Calculated properties

DFT (r2SCAN) gives Cd15MnSi16N32 in P1, #1 a shear modulus of 97 GPa and a Young's modulus of 248 GPa.
r²SCAN+rVV10 gives PdSCl4 in C2/c, #15 an energy above hull of 155 meV/atom, a cohesive energy of 2.50 eV/atom and a density of 2.03 g/cm³.
SevenNet-l3i5 (machine-learned potential) gives LiLaS2 in R-3m, #166 a lowest optical phonon at the zone centre (negative if imaginary) of 42.31 cm⁻¹.
a dielectric-dependent hybrid+SOC gives β-Al0.75In0.5Ga0.75O3/β-(Al0.125Ga0.875)2O3, coherently strained to (−201)-oriented β-Ga2O3 (remark: this method failed a lab check: barrier for holes) a hole barrier from the first layer into the second of 0.322 eV.